Compound, Space group, Functional, Result
SrZnGa2Sn, Imm2, r2SCAN, volume of the unit cell (Z = 2) 227.1 Å³
AlPt5Hf, P4/mmm, r2SCAN, cell volume V 112.9 Å³; number of formula units Z 1
InTlSeBr6, I-4, LDA, cell volume V (18 atoms) 500.3 Å³; volume per atom 27.80 Å³
ZrY2Si2, P4/mbm, r2SCAN, unit cell volume 223.5 Å³; number of formula units Z 2; volume per atom 22.35 Å³
Au2CdF8, C2/m, optB88-vdW, unit cell volume (22 atoms) 330.4 Å³
lithium cobalt oxide (LiCoO2), P63/mmc, PET-OMat-S (machine-learned potential), cell volume (8 atoms) 66.78 Å³
ordered Mg2.5Cd0.5Pt2Au, I4/mmm, MACE-MPA-0 (machine-learned potential), volume of the conventional unit cell 404.5 Å³; number of atoms in the cell 24
SnIn2S5, P1, r2SCAN, cell volume V 238.4 Å³; number of formula units Z 1
HfSnSe4, C2/m, PBE+D3(BJ), unit cell volume 604.6 Å³; number of formula units Z 4
SnUBr6, P-1, r2SCAN+rVV10, cell volume V 579.8 Å³; number of formula units Z 2; volume per atom 36.24 Å³
Rh3TaTi2, P4/mmm, SevenNet-l3i5 (machine-learned potential), unit cell volume 93.27 Å³; number of formula units Z 1; volume per atom 15.54 Å³
Bi2SnSe4, I-4m2, PET-OMat-S (machine-learned potential), conventional cell volume (Z = 2) 419.8 Å³
CoCd2MgO4, Cm, PBEsol, volume of the unit cell (Z = 2) 219.1 Å³
Bi2PdHfO6, P21/c, r2SCAN+rVV10, volume of the conventional unit cell 286.0 Å³; number of atoms in the cell 20; volume per atom 14.30 Å³
PdB, C2/m, r2SCAN, cell volume 171.7 Å³; number of atoms in the cell 16; volume per atom 10.73 Å³
Sn7Al5Ti18N9, Cm, PBEsol, unit-cell volume 1105 Å³; number of formula units Z 2
W2ZnLa2Sr2O12, R-3, CHGNet 0.3.0 (machine-learned potential), unit cell volume (hexagonal axes) 768.8 Å³; number of atoms in the cell 57
Ag2Mg2Ba, I4/mmm, HSE12s, cell volume V (10 atoms) 275.9 Å³
NiPtSi2, Pmc21, MACE-MPA-0 (machine-learned potential), volume of the conventional unit cell (Z = 2) 109.7 Å³
pyrochlore lanthanum hafnate, Fd-3m, r2SCAN, unit cell volume (88 atoms) 1250 Å³
Ta2HfGe6, C222, SevenNet-l3i5 (machine-learned potential), unit cell volume (18 atoms) 304.0 Å³
VZrTi2Ge2, P-4m2, vdW-DF3-opt2, volume of the unit cell 99.12 Å³; number of formula units Z 1
Ta4FeCo, I422, SevenNet-0 (machine-learned potential), volume of the conventional unit cell (Z = 2) 187.0 Å³
Mg3Hg3SeTe5, P3m1, PET-OMat-S (machine-learned potential), volume of the unit cell (12 atoms) 412.9 Å³